Compound	Space group	Method	Remark	Result
N4NaSi2Ta	P6_3/mmc	r2SCAN	-	magnetic moment 0.00 μB/formula unit
LaNbN3	R-3c	r2SCAN	-	total magnetic moment 0.98 μB per formula unit
Co6Ge4Pt	P3m1	BEEF-vdW	another spin order may be lower	magnetic moment per formula unit 3.84 μB
Cs2HgPt	Fm-3m	r2SCAN+rVV10	-	magnetic moment 0.00 μB/formula unit
Ca3Na6O12U2	C2	r2SCAN	-	total spin moment 0.00 μB/formula unit
BHfN3Nd2O2	Pnma	r2SCAN	4f moments left out	magnetic moment per formula unit 0.00 μB
KMo2O2Cl6	C2/m	r2SCAN+U+rVV10	-	magnetic moment 0.00 μB/formula unit
O4TiV	P2_1/c	r2SCAN+U	-	total magnetic moment 0.00 μB per formula unit
CGa5	Aem2	r2SCAN	-	total spin moment per formula unit 0.00 μB
Pt3Ta	Pm-3m	PBE	-	net moment per formula unit 0.00 μB
wolframite-type NiMoO4	P2/c	M05	not the ground state	net magnetic moment 2.00 μB/formula unit
BaGaO5Ru	C2/c	r2SCAN	-	magnetic moment 0.00 μB/formula unit
CaCdS2	P3m1	r2SCAN	-	net magnetic moment 0.00 μB/formula unit
Heusler GeMnRh2	Fm-3m	revTPSS	in its own antiferromagnetic order	net magnetic moment 0.00 μB per formula unit
C10H10Br4MnN2	C2/c	r2SCAN+rVV10	-	total spin moment 0.00 μB per formula unit
HgPo	F-43m	r2SCAN+rVV10	-	total magnetic moment 0.00 μB per formula unit